DFT results

- AlHf2N MAX phase: r²SCAN (remark: metallic, and in good metals electrons carry most of the heat) electron thermal conductivity k_e at 300 K (WF law) 40 W m⁻¹ K⁻¹, Pugh ratio (K/G) 1.39, longitudinal wave speed c_L 5.55 km/s, shear-wave speed c_s 3.37 km/s, Debye velocity 3.72 km/s, θ_D 443 K, κ_L,min 1.1 W m⁻¹ K⁻¹
- HfO4Zn2 (Imma): SevenNet-l3i5+D3(BJ) (machine-learned potential) wavenumber of the lowest-lying optical phonon at the Brillouin zone centre (negative if imaginary) 29.31 cm⁻¹
- Ni2In3 (P-3m1): r²SCAN λ 0.16, percentage of the electron-phonon coupling constant λ from the three lowest branches 24 %, superconducting transition temperature 0.00 K, anisotropic T_c 0.00 K, electronic specific heat coefficient γ including electron-phonon enhancement 4.3 mJ/(K² mol of formula units), sum of the spin-up and spin-down DOS at the Fermi energy 0.31 per eV per atom
- Y8P3Te4S (R-3m), (0001) surface, ending in half a plane of Te over 4 Y: r2SCAN+rVV10 mean surface excess energy per unit area 1.20 J/m2, tensile surface stress averaged over both faces and all in-plane directions 0.9 N/m
- Ag2AlGaS4 (P3m1), m/n superlattice, m = 1, n = 1: HSE m_e* 0.36 m_0
- Ag2Ca3Ni7 (R-3m): r²SCAN saturation magnetization 0.12 T, Fermi-level spin polarization -31 %
- ZnAlAsS (Pca21), (010) surface: r²SCAN surface formation energy 0.37 J/m2
- Ra2LaSbO6 (R-3): GGA-PBEsol G_VRH 21.72 GPa, Hill-averaged Young's modulus 61.63 GPa, c11 155.6 GPa, c12 133.5 GPa, c13 93.67 GPa
- C3In3Nb2Zr4 (C2/c): r²SCAN ρλ product along the least favorable axis 39.8 ×10⁻¹⁶ Ω m²
- Ge4NbTa2Ti3 (Amm2), (001) plane strained biaxially by +2%: r²SCAN cell volume per atom 16.6 Å^3/atom
- CoEuH6La (F-43m): r²SCAN R at λ = 450 nm 19 %, R at λ = 550 nm 28 %, R at λ = 633 nm 27 %, R at λ = 650 nm 27 %
- HfS4Sr2 (Pbam), holes: HSE06 with spin–orbit coupling thermopower at 300 K for a doping level of 1e+18 cm⁻³ 458 μV/K, thermopower at 300 K for a doping level of 1e+19 cm⁻³ 266 μV/K, thermopower at 300 K for a doping level of 1e+20 cm⁻³ 113 μV/K, thermopower at 300 K for a doping level of 1e+21 cm⁻³ 40 μV/K